DFT results

When AlBN2 [Pmc21] is calculated with PET-OMAD-S (machine-learned potential), the Voigt–Reuss–Hill shear modulus is 164.7 GPa, the E_Hill is 408.2 GPa, the Poisson's ratio from the Hill-averaged bulk and shear moduli is 0.239, the Vickers hardness (empirical model) is 24.87 GPa, the vL (polycrystal) is 11.90 km s⁻¹ and the speed of sound (shear waves, polycrystal) is 6.964 km s⁻¹.
When the strontium gallium oxide SrGa2O4 [Fd-3m, cubic] is calculated with r²SCAN, the cell parameter a is 8.891 Å, the D_calc is 5.501 g/cm^3, the ⟨dNN⟩ is 2.076 Å and the average distance between Sr and its 4 nearest neighbours is 2.267 Å.
We ran r²SCAN+rVV10 on the scandium indium hafnium selenide Sc3In3HfSe8 [R-3m, rhombohedral] and found that its rms displacement of Sc along c at 298 K is 0.110 Å, its Sc RMS displacement ⊥ c at 298 K is 0.091 Å, its rms displacement of In along c at 298 K is 0.187 Å, its In RMS displacement ⊥ c at 298 K is 0.164 Å, its rms displacement of Hf along c at 298 K is 0.104 Å and its Hf RMS displacement ⊥ c at 298 K is 0.090 Å.
We ran r²SCAN+rVV10 on K2MgGeTe4 [I-42m] and found that its unsigned quadrupole coupling constant (QCC) of Mg is 3.01 MHz, its highest NQR transition frequency for Mg is 0.904 MHz, its electric field gradient Vzz at Ge is -0.26 ×10²¹ V/m², its η of the EFG at Ge is 0.00, its unsigned quadrupole coupling constant (QCC) of Ge is 1.26 MHz and its highest NQR transition frequency for Ge is 0.209 MHz.
When valence-band holes in tungsten telluride WTe2 [P-6m2, hexagonal] is calculated with r²SCAN+SOC (remark: The undoped crystal's own electrons and holes change the coefficient by 10 μV/K or more up to 10¹⁹ per cm³ at 900 K, and the second set's often at heavier doping and lower temperature too. Those values hang on the gap, and on giving electrons and holes the same relaxation time. r2SCAN usually makes a gap too narrow. HSE06 gives these bands a gap of 0.97 eV), the S at carrier concentration 1e+18 cm⁻³ and T = 600 K is 559 μV K⁻¹, the S at carrier concentration 1e+19 cm⁻³ and T = 600 K is 368 μV K⁻¹, the S at carrier concentration 1e+20 cm⁻³ and T = 600 K is 183 μV K⁻¹ and the S at carrier concentration 1e+21 cm⁻³ and T = 600 K is 60 μV K⁻¹.
When Sn2Bi2Po5 [P-3m1] is calculated with r²SCAN+rVV10, the computed Eg^SOC is 0.00 eV.
When Ta2Ru3Sn2 [R3m] is calculated with r²SCAN+SOC (remark: The undoped crystal's own electrons and holes change the coefficient by 10 μV/K or more up to 10¹⁹ per cm³ at 600 K and up to 10¹⁹ at 900 K, and the second set's often at heavier doping and lower temperature too. Those values hang on the gap, and on giving electrons and holes the same relaxation time. HSE06 gives these bands a gap of 0.84 eV), the undoped Seebeck coefficient at 300 K is -313 μV K⁻¹, the undoped Seebeck coefficient at 600 K is -127 μV K⁻¹ and the undoped Seebeck coefficient at 900 K is -16 μV K⁻¹.
We ran r²SCAN+rVV10 on P-3m1 ZrTe2(0001) on Pmc21 AlInN2(110) [wurtzite (10-10)] and found that its d_min (film–substrate) is 2.69 Å and its interfacial dipole shift is 0.0612 eV.
We ran r²SCAN on carbon in an interstitial position complexed with substitutional zinc in Si-I (remark: Zn_Si–C_i can rearrange into a lower defect) and found that its charge-state transition level (-2/-1) referenced to the VBM is 0.93 eV.
We ran HSE06+SOC on valence-band holes in K2NiF4-type Ca2SiO4 [I4/mmm, tetragonal] and found that its S at carrier concentration 1e+18 cm⁻³ and T = 300 K is 631 μV K⁻¹, its S at carrier concentration 1e+19 cm⁻³ and T = 300 K is 434 μV K⁻¹, its S at carrier concentration 1e+20 cm⁻³ and T = 300 K is 242 μV K⁻¹ and its S at carrier concentration 1e+21 cm⁻³ and T = 300 K is 90 μV K⁻¹.
We ran r²SCAN+SOC on the Y-Mn-Al compound YMnAl5 [P4/mmm, tetragonal] and found that its magnetocrystalline anisotropy constant is 0.096 MJ/m³ and its MAE is 0.076 meV per magnetic atom.
We ran r²SCAN+rVV10 on the indium tin telluride In2SnTe [I-42d, tetragonal] and found that its 1D u_rms(In) at 298 K is 0.146 Å, its 1D u_rms(Sn) at 298 K is 0.139 Å and its 1D u_rms(Te) at 298 K is 0.128 Å.